At the DFT (r2SCAN) level, WP12O24 (C2/m) shows a net magnetization of 0.00 Bohr magnetons per atom.
At the r2SCAN+rVV10 level, YAcGaN3 (C2/c) shows a net magnetization of 0.00 Bohr magnetons per atom.